{"formula": "Y2MgRu3", "sg": "P6_3/mmc, No. 194", "xc": "r2SCAN", "density of electronic states at ε_F [per eV per atom]": 0.79}
{"formula": "ordered Cu2ZnSi0.5Ge0.5Se3Te", "sg": "Pm, No. 6", "case": "[010], [100] shear strain component = +1.8%", "xc": "HSE06", "calculated electronic band gap [eV]": 0.9}
{"formula": "CoCuAl", "sg": "I4mm, No. 107", "case": "uniaxial strain ε = -1.2% along [110]", "xc": "PBEsol", "lowest zone-center optical phonon frequency (negative if imaginary) [1/cm]": 207.1}
{"formula": "Zn2ScSbO6", "sg": "R3, No. 146", "xc": "r2SCAN", "ratio of bulk to shear moduli (K/G)": 2.25, "v_l [km s⁻¹]": 7.14, "transverse sound velocity [km s⁻¹]": 3.77, "average elastic wave velocity v_m [km s⁻¹]": 4.22, "characteristic Debye temperature Θ [K]": 563, "theoretical minimum κ_L [W m⁻¹ K⁻¹]": 1.6}
{"formula": "CaH2CdO2Cl2", "sg": "P3m1, No. 156", "xc": "LDA", "second-order elastic constant C33 [GPa]": 68.10, "second-order elastic constant C44 [GPa]": 18.02, "Hill-averaged Poisson ratio": 0.337, "longitudinal sound speed in the polycrystalline material [km s⁻¹]": 4.804, "speed of sound (shear waves, polycrystal) [km s⁻¹]": 2.380, "Debye temperature from elastic constants [K]": 326.2}
{"formula": "CaLaIr4Ga4", "sg": "P4/mmm", "xc": "r2SCAN", "perceptual lightness L*": 75, "a* (CIELAB colour)": 1, "yellowness (b*)": 1, "C* value in CIELAB color space": 1}
{"formula": "CsLiCdSe2", "sg": "I-4m2, No. 119", "xc": "PET-OMAD-S (machine-learned potential)", "G_VRH [GPa]": 14.76, "E_VRH [GPa]": 36.69, "second-order elastic constant C11 [GPa]": 51.36, "second-order elastic constant C12 [GPa]": 10.19, "second-order elastic constant C13 [GPa]": 13.80, "second-order elastic constant C33 [GPa]": 36.97}
{"formula": "LaAsO4", "sg": "I41/amd", "xc": "r2SCAN", "calculated smallest direct gap [eV]": 4.88}
{"formula": "Hf6Co8Be15", "sg": "R3m, No. 160", "case": "double counting: fixed, bands: pbesol, kelvin: 600", "xc": "PBEsol+DMFT at 600 K with a fixed double counting, paramagnetic", "DMFT bandgap E_g in the PM phase [eV]": 0.0, "DMFT mass enhancement": 1.30, "Sommerfeld parameter γ per f.u. in dynamical mean-field theory (DMFT) [mJ/(mol K²)]": 72.6, "long-time μ_loc (DMFT) [μ_B]": 0.57, "DMFT instantaneous local magnetic moment [μ_B]": 1.506}
{"formula": "Cs2ScAlTe4", "sg": "C2, No. 5", "xc": "LDA", "heat of formation [eV per atom]": -1.0}
{"formula": "TiCoSi", "sg": "Pnma", "case": "dilute S solute", "xc": "r2SCAN", "remark": "it replaces Si; with a chemical potential of -1.37 eV for the replaced atom", "solution energy referenced to the solute's elemental chemical potential [eV]": -1.93}
{"formula": "SrYIn", "sg": "P4/nmm, No. 129", "xc": "r2SCAN", "In-site V_zz [×10²¹ V/m²]": 9.20, "η_Q(In)": 0.00, "magnitude of C_Q(In) [MHz]": 172, "highest NQR transition frequency for In [MHz]": 28.6}
{"formula": "BiAlAsO6", "sg": "P-31c, No. 163", "xc": "r2SCAN with spin–orbit coupling", "remark": "The undoped crystal's own electrons and holes change the coefficient by 10 μV/K or more up to 10²¹ per cm³ at 300 K, up to 10²¹ at 600 K and up to 10²¹ at 900 K, and the second set's often at heavier doping and lower temperature too. Those values hang on the overlap, and on giving electrons and holes the same relaxation time. r2SCAN can close a real gap. HSE06 gives these bands no gap", "300 K conductivity-to-relaxation-time ratio (undoped) [×10¹⁸ per Ω m s]": 110, "600 K conductivity-to-relaxation-time ratio (undoped) [×10¹⁸ per Ω m s]": 130, "900 K conductivity-to-relaxation-time ratio (undoped) [×10¹⁸ per Ω m s]": 140}
{"formula": "Mg2SnS4", "sg": "Pnma", "case": "Li on Mg's site, site 4c at 0.23 0.25 0.5, in the growth that favours it most", "xc": "r2SCAN with HSE06 band edges", "remark": "further charges may be stable", "formation energy at the VBM for charge state +1 [eV]": 0.50, "formation energy at the VBM for charge state -1 [eV]": 2.08}
{"formula": "Cs4AsH", "sg": "C2/c, No. 15", "xc": "G0W0 from r2SCAN", "smallest direct quasiparticle gap from G0W0 on top of r2SCAN [eV]": 0.97, "minimum direct gap minus fundamental gap from G0W0 on top of r2SCAN [eV]": 0.06}
{"formula": "Cs5Na4Bi", "sg": "P4/m", "xc": "r2SCAN+rVV10", "mass density [g/cm3]": 2.57, "formation energy ΔE_cp relative to the most competing phases [meV/atom]": 138, "cohesive energy [eV per atom]": 1.17, "D(E_F) [per eV per atom]": 0.49}
{"formula": "ordered ZnTe0.75Se0.25", "sg": "P-43m, No. 215", "case": "selenium vacancy", "xc": "r2SCAN+rVV10 with HSE06 band edges", "ZPL (h⁺ capture at q = +1) [eV]": 1.43, "average phonon energy for hole capture in charge state +1 [meV]": 12, "classical hole capture barrier (q = +1) [eV]": 0.07}
{"formula": "Sc2Ag2Cu2InGa", "sg": "P-4m2", "case": "1 + 1 superlattice", "xc": "LDA", "calculated electronic band gap [eV]": 0.0}
{"formula": "SrLaPd2Sb2", "sg": "P-3m1, No. 164", "xc": "r2SCAN+rVV10", "mean interband ε″ (800–2500 nm)": 14}
{"formula": "Sr2OTe", "sg": "P4/nmm, No. 129", "xc": "r2SCAN", "V/N [Å³ per atom]": 27}
{"formula": "Cs3MoBr7", "sg": "Cm", "xc": "r2SCAN+U+rVV10", "E above hull [meV/atom]": 95, "mass density [g/cm3]": 4.10}
{"formula": "CrNi5Ir6", "sg": "C2/m, No. 12", "xc": "r2SCAN", "Cr-site V_zz [×10²¹ V/m²]": -2.74, "η_Q(Cr)": 0.68, "magnitude of C_Q(Cr) [MHz]": 9.96, "highest NQR transition frequency for Cr [MHz]": 5.35}
{"formula": "Pd16S7", "sg": "I-43m", "xc": "r2SCAN", "elongation of the Wulff polyhedron": 1, "Wulff shape flatness": 1, "average surface energy of the equilibrium crystal shape [J m⁻²]": 1.08, "ΔE_f (5 nm particle) [eV per atom]": -0.185, "sphericity of the Wulff shape": 0.97}
{"formula": "MoS2 monolayer with an orthorhombic CaZrO3 (100) overlayer", "xc": "r2SCAN+rVV10", "remark": "this method missed its lab check", "out-of-plane static dielectric constant of the film": 27.9}
{"formula": "CaOs2O6", "sg": "P-31m, No. 162", "xc": "r2SCAN", "Ca-site V_zz [×10²¹ V/m²]": -0.072, "η_Q(Ca)": 0.00, "magnitude of C_Q(Ca) [MHz]": 0.071, "highest NQR transition frequency for Ca [MHz]": 0.015, "O-site V_zz [×10²¹ V/m²]": 4.52, "η_Q(O)": 0.92}
{"formula": "Co7Ge", "sg": "Cmcm", "case": "double counting: fixed, bands: r2scan, kelvin: 600", "xc": "r2SCAN+DMFT at 600 K with a fixed double counting", "magnetic-ion character at the poorer band edge in DMFT, set to 0 if gapless or if a wide band determines the gap [%]": 0.00}
{"formula": "FeMoO4", "sg": "P2/c, No. 13", "case": "start: r²SCAN", "xc": "spin-polarised G0W0 from r2SCAN (with r2SCAN+U's spin-orbit coupling added)", "energy separation between spin-up and spin-down conduction band minima from single-shot GW on r2SCAN with SOC [eV]": 0.00, "spin-orbit-corrected offset of the lowest empty d level above E_C in single-shot GW starting from r2SCAN [eV]": 0.00}
{"formula": "MoS2 monolayer on a Pb (110) electrode", "xc": "r2SCAN+rVV10", "energy per unit area to separate the interface into unrelaxed slabs [J m⁻²]": 0.448, "interfacial separation d_int [Å]": 2.964, "contact work function [eV]": 3.750, "vacuum level (VL) shift due to the added sheet [eV]": 0.776}
{"formula": "Hf3Mo2Au", "sg": "P4/mmm", "xc": "r2SCAN", "Mo-site V_zz [×10²¹ V/m²]": 6.28, "η_Q(Mo)": 0.00, "magnitude of C_Q(Mo) [MHz]": 3.34, "highest NQR transition frequency for Mo [MHz]": 1.00}
{"formula": "ordered AlP0.25As0.5Sb0.25", "sg": "P-42m, No. 111", "case": "uniaxial strain ε = +1.2% along [110]", "xc": "PBEsol", "lowest zone-center optical phonon frequency (negative if imaginary) [1/cm]": 80.37, "average κ_L at 300 K [W m⁻¹ K⁻¹]": 33.02, "phonon thermal conductivity perpendicular to the c-axis at 300 K [W m⁻¹ K⁻¹]": 32.70, "κ_ph ∥ c at 300 K [W m⁻¹ K⁻¹]": 33.68, "average lattice thermal conductivity of the isotopically pure crystal at 300 K [W m⁻¹ K⁻¹]": 33.58}
{"formula": "TiVF6", "sg": "R-3, No. 148", "xc": "r2SCAN with spin–orbit coupling", "magnetocrystalline anisotropy energy per unit volume [MJ/m³]": -0.018, "anisotropy energy E_ani [meV per magnetic atom]": -0.012, "spin-only magnetisation [T]": 0.32}
{"formula": "ordered Bi2Te1.5Se1.5", "sg": "Cm, No. 8", "xc": "r2SCAN+rVV10 and r2SCAN", "largest longitudinal piezoelectric stress constant [C m⁻²]": 0.20, "maximum longitudinal piezoelectric strain coefficient [pC/N]": 7.0, "largest shear piezoelectric modulus d [pC/N]": 12.1, "hydrostatic d coefficient magnitude [pC/N]": 5.7, "maximum longitudinal piezoelectric voltage coefficient g_33* [mV m/N]": 43.1, "largest squared electromechanical coupling coefficient for thickness vibration [%]": 0.8}